Simulation summary

compound	symmetry	functional	remark	result
Ga5BAs6	P3m1	GFN1-xTB (tight binding)	-	volume of the conventional unit cell (12 atoms) 266.0 Å³
Cu2ZnCl4	P-42m	LDA	-	cell volume 138.0 Å³; number of formula units Z 1; volume per atom 19.72 Å³
CaMg7Zn5	Imm2	r²SCAN	-	volume of the conventional unit cell 503.9 Å³; number of formula units Z 2
CO2	Pbcn	r2SCAN+D3(BJ)	doubtful: two programs disagree under rVV10	volume of the unit cell 171.2 Å³; number of atoms in the cell 12